{"compound": "HfS2 on TeO2", "method": "r2SCAN+rVV10", "binding energy per unit area [meV Å⁻²]": 14.5, "vdW gap width [Å]": 3.05, "interface dipole (ID) [eV]": 0.0468}
{"compound": "antimonene/ZrSe2 heterobilayer", "method": "r2SCAN+rVV10", "remark": "unreliable, as it has next to no gap", "binding energy per unit area [meV Å⁻²]": 13.1, "vdW gap width [Å]": 3.56, "interface dipole (ID) [eV]": -0.305}
{"compound": "ZrSSe/BiTeBr heterobilayer", "method": "r2SCAN+rVV10", "binding energy per unit area [meV Å⁻²]": 11.1, "vdW gap width [Å]": 3.43, "interface dipole (ID) [eV]": 0.0470}
{"compound": "HfSeS/ZrS2 heterobilayer", "method": "r2SCAN+rVV10", "binding energy per unit area [meV Å⁻²]": 13.56, "vdW gap width [Å]": 3.322, "interface dipole (ID) [eV]": -0.031}